Calculated properties

We ran r2SCAN on Sr2Au4Ga3Sb (P-4m2, no. 115) and found that its CIELAB lightness L* is 83, its CIELAB a* (+ red, − green) is -2, its CIELAB b* is 7 and its chroma (C*_ab) is 8.